SrZnSeTe [R3m] | DFT-PBEsol | unit cell volume (hexagonal axes) 318.8 Å³ | number of formula units Z 3 | volume per atom 26.56 Å³
Nb4Rh [R-3m] | DFT-PBEsol | unit cell volume (hexagonal axes) 249.6 Å³ | number of formula units Z 3